Simulation summary

r2SCAN+rVV10 run on Mo₂S₃ in P2₁/m finished: unit cell volume = 164.7 Å³, number of formula units Z = 2
LDA run on Fe₄RhGa₅ in P4/mmm finished: unit cell volume = 116.0 Å³, number of atoms in the cell = 10, volume per atom = 11.60 Å³